Computed values

According to DFT (r2SCAN), Cd1 Hg1 Se2 [I-42d, tetragonal] has a volume of the unit cell of 468.7 Å³ and a number of atoms in the cell of 16.

At the PET-OMAD-S (machine-learned potential) level, Ge1 Hf1 Si1 Ti1 [Pmmm, orthorhombic] shows a volume of the unit cell of 131.1 Å³ and a number of formula units Z of 2.